When La3AuZn3 (Imm2) is calculated with r²SCAN, the energy above the convex hull is 50 meV atom⁻¹, the atomisation energy per atom is 3.28 eV per atom, the density of states at the Fermi level is 0.90 per eV per atom, the γ_bare is 14.84 mJ/(mol K²), the crystal density is 7.56 g/cm^3 and the heat of formation with spin-orbit effects included is -0.483 eV per atom.

When Rh2NiGe (Fmmm) is calculated with r²SCAN, the energy above the convex hull is 61 meV atom⁻¹, the atomisation energy per atom is 5.14 eV per atom, the density of states at the Fermi level is 0.76 per eV per atom, the γ_bare is 7.16 mJ/(mol K²) and the crystal density is 10.77 g/cm^3.

When FeCo2Si6 (P-3m1) is calculated with r2SCAN, harmonic, at constant volume, the constant-volume heat capacity at 298 K (r2SCAN, harmonic approximation) is 191.7 J/(mol K).

We ran r²SCAN on Rh4Zn3Ga (P4/mmm) and found that its energy above the convex hull is 0.0 meV atom⁻¹, its atomisation energy per atom is 4.19 eV per atom, its density of states at the Fermi level is 0.36 per eV per atom, its γ_bare is 6.72 mJ/(mol K²) and its crystal density is 10.57 g/cm^3.